At the a learned potential level, monoclinic Ba1 Be1 S2 in P2$_1$/c, No. 14 shows an energy above this crystal of the lowest-lying other polymorph found in a search (ML potential only, both structures optimized) of -5 meV per atom.